SrAlH4I (C2/m) / HSE06 hybrid DFT / theoretical minimum vertical gap between the valence and conduction bands: 4.62 eV / theoretical SOC-corrected band gap: 4.32 eV / theoretical lowest direct bandgap including spin-orbit interaction: 4.51 eV
LaPt3Al2 (P6/mmm), (11-21) face, LaPt2Al2 termination above Pt and, on the other side, Pt termination above LaPt2Al2 / r2SCAN meta-GGA / mean E_surf: 1.42 J/m2 / mean tensile surface stress averaged over in-plane directions: 1.8 N/m
Sc2Fe3Al (P63/mmc) / r2SCAN meta-GGA / modulus of rigidity (G): 67 GPa / Young's modulus: 166 GPa
Sr2Mn(PO4)(P2O7) (P21/c) / r2SCAN+U / first-neighbor distance r(P–O): 1.49 angstrom / first-neighbor distance r(Mn–O): 1.91 angstrom / first-neighbor distance r(Sr–O): 2.40 angstrom